With r2SCAN meta-GGA, we obtain for Ni₂Ca₃Ge₃ (Cmcm) an imaginary part of the dielectric constant due to interband transitions at 0.5 eV of 36, an imaginary part of the dielectric constant due to interband transitions at 0.75 eV of 23, an imaginary part of the dielectric constant due to interband transitions at 1 eV of 20, an imaginary part of the dielectric constant due to interband transitions at 1.25 eV of 16, an imaginary part of the dielectric constant due to interband transitions at 1.5 eV of 17 and an imaginary part of the dielectric constant due to interband transitions at 2 eV of 13.
With MS1, we obtain for NbMoSe3Te (P3m1) (-1% biaxial strain in the (0001) plane) a computed band gap of 0.00 eV.
Calculations on magnesium ditantalate (Pmn2₁) with r2SCAN meta-GGA yield a highest phonon frequency ω_max of 939 cm^-1, a highest zone-centre LO frequency of 939 cm^-1, a centroid of the phonon DOS of 374 cm^-1, a Debye temp. (from avg. phonon frequency) of 717 K, a widest gap in the phonon density of states of 151 cm^-1 and a ZPVE of 69.5 meV/atom.
With r2SCAN+U, we obtain for MoCa₆O₈ (I4/mmm) an electron effective mass in the ab plane of 2.0 m₀.
With PET-OMAD-S (machine-learned potential), we obtain for MgPb₄TeSe₄ (I4/m) a lowest q = 0 optical phonon frequency ν_opt (minus sign if imaginary) of 32.96 cm^-1.
Calculations on the (100) surface of Cu2GeO3 (Cmc21) with r2SCAN meta-GGA yield a specific surface energy of 0.46 J/m^2.
Calculations on Ag₂SrO₄ (I4₁/a) (calculated at 300 K) with r2SCAN meta-GGA yield a phonon thermal conductivity along the a axis of 13 W m-1 K-1, a lattice thermal conductivity along the b axis of 13 W m-1 K-1 and a κL along c of 16 W m-1 K-1.
With r2SCAN+rVV10, we obtain for the cubic CdS(110)/cubic Sr₃BiN(110) interface an interfacial work of separation of 1.29 J/m^2, a shortest nearest-neighbor distance across the interface of 2.14 Å and an interface dipole of 2.75 eV.
Calculations on Al₃CuPd₂La₃ (P-62m) with r2SCAN meta-GGA yield an Al-site Vzz of 0.55 ×10²¹ V/m², an Al-site field-gradient asymmetry parameter of 0.27, an Al quadrupolar coupling magnitude of 1.95 MHz and a highest NQR transition frequency for Al of 0.577 MHz.
With r2SCAN meta-GGA, we obtain for CuBSeS (Cc) an elastic modulus c11 of 205 GPa, an elastic modulus c12 of 41.9 GPa, an elastic modulus c13 of 84.1 GPa, an elastic modulus c22 of 202 GPa, an elastic modulus c23 of 84.4 GPa and an elastic modulus c33 of 157 GPa.
Calculations on KBrO3 (R3m) with r2SCAN meta-GGA yield a mean atoms-in-molecules (AIM) charge on K of 0.89 e, a mean atoms-in-molecules (AIM) charge on Br of 2.12 e and a mean atoms-in-molecules (AIM) charge on O of -1.01 e.
With r2SCAN meta-GGA, we obtain for calcium carbonate (P-1) an electron–LO-phonon coupling constant αe of 5.04, a polaron binding energy for electrons of 316 meV, a polaron mass for electrons of 6.8 m₀, a Fröhlich coupling constant α for holes of 8.12 and an effective longitudinal optical phonon frequency of 58 meV.
With rev-vdW-DF2, we obtain for the (001) surface of TiW2 (I4/mmm) (9.5 Å film) (remark: doubtful: it includes the strain energy of another functional's geometry) a specific surface energy of 4.58 J/m^2.
Calculations on Al₂AuCuO₄ (P-6m2) with r2SCAN meta-GGA yield an elastic modulus c11 of 326 GPa, an elastic modulus c12 of 94.7 GPa, an elastic modulus c13 of 96.8 GPa, an elastic modulus c33 of 547 GPa and an elastic modulus c44 of 37.7 GPa.
Calculations on the (100) surface of V20BeSi4C7 (Cmm2) with r2SCAN meta-GGA yield a specific surface energy of 3.09 J/m^2.
Calculations on AlYTeO₆ (P-31c) with r2SCAN meta-GGA yield a highest principal lattice thermal conductivity (LTC) at 300 K from an r2SCAN phonon BTE calculation of 12.63 W m-1 K-1.
With r2SCAN meta-GGA, we obtain for ordered LaNiSb₀.₅As₀.₅ (P-6m2) a formation energy per atom of -1.05 eV atom⁻¹.
With r2SCAN meta-GGA, we obtain for GaSrSbO₅ (C2/c) a dE_g/dP of 78.9 meV/GPa, a computed change in band gap per unit volumetric strain of -8.57 eV, a computed hydrostatic deformation potential of the lowest direct gap (dE/d ln V) of -8.29 eV and a bulk modulus −V(∂P/∂V) of 109 GPa.
With r2SCAN meta-GGA, we obtain for PtPdSi (P-62m) a density of states at the Fermi level with spin-orbit coupling of 0.18 per eV per atom.
Calculations on Li on Sr's site in SrZnAsF (P4/nmm) with r2SCAN with HSE06 band edges yield an ε(0/-) − Ev of 0.04 eV and an Ec − ε(0/-) of 1.46 eV.
Calculations on Zr2Mn2Zn6CuHg (R3m) (1 + 1 superlattice) with rMS-RPBEl yield a net magnetization of 0.25 μB/atom.
Calculations on GaRhFeTi (F-43m) with r2SCAN meta-GGA (remark: without LO-TO splitting) yield a highest-frequency Γ mode without LO–TO splitting of 259 cm^-1.
With PBEsol+DMFT at 600 K with a fixed double counting, we obtain for Ti3Co2Ga3 (P63/mcm) (double counting: fixed, bands: pbesol, kelvin: 600) a relative DMFT spectral weight of the magnetic ions at the poorer gap edge (taken as 0 for no gap or a gap set by a wide band) of 0.00 %.
With r2SCAN meta-GGA, we obtain for Mg₉CaBa₂ (R-3m) a shear modulus of 11.9 GPa, a modulus of elasticity in tension of 31.0 GPa, a Poisson's ratio of 0.31, a density ρ of 2.43 g/cm^3, a bulk modulus −V(∂P/∂V) of 26.5 GPa and a universal anisotropic index of 0.12.
Calculations on Li3Sc3Ag3Al2Ga (Imm2) (-1% biaxial strain in the (001) plane) with r2SCAN meta-GGA yield a cell volume per atom of 16.6 Å³/atom.
Calculations on FeZnMg₆O₈ (Cmmm) with r2SCAN+U yield a first-neighbor distance r(Zn–O) of 2.09 Å, a first-neighbor distance r(Fe–O) of 2.11 Å and a first-neighbor distance r(Mg–O) of 2.11 Å.
With r2SCAN+SOC, we obtain for a (110)-oriented ZnIr₂Sc₃ surface (P4/mmm) (thickness t = 9.0 Å) (remark: doubtful: it includes the strain energy of another functional's geometry) a specific surface energy of 1.69 J/m^2.
Calculations on CrGd₈Te₁₃Cl (Cmc2₁) with r2SCAN+rVV10 yield a net magnetization of 0.00 μB/atom.
With r2SCAN+U, we obtain for V₂ZrCaO₇ (C2) a hole effective density of states (Nv) at 300 K of 1.6e+20 cm⁻³, an energy offset ΔE to the next same-spin valence band of 0.10 eV and a separation of the valence-band edges of the two spin channels of 2.40 eV.
With the study of a defect in DD-RSH-CAM (with r2SCAN's lattice and size correction), we obtain for an interstitial H atom in β-gallium sesquioxide a DD-RSH-CAM acceptor ionisation energy of the defect, measured from the valence band edge of 5.56 eV, a deepest defect level from the nearest band edge (DD-RSH-CAM) of 0.17 eV, an EC − ED of interstitial hydrogen (DD-RSH-CAM) of 0.17 eV and a formation energy of interstitial H⁺ with the Fermi level at the valence band maximum (DD-RSH-CAM, H₂ gas reference) of -3.50 eV.
Calculations on In₂AgCuS₃Te (Cm) with MACE-MPA-0+D3(BJ) (machine-learned potential) (remark: without LO-TO splitting) yield a highest-frequency Γ mode without LO–TO splitting of 301 cm^-1.
Calculations on KSmP2S6 (P21) with r2SCAN meta-GGA (remark: 4f levels left out) yield an E_hull of 0.0 meV/atom and a density ρ of 3.01 g/cm^3.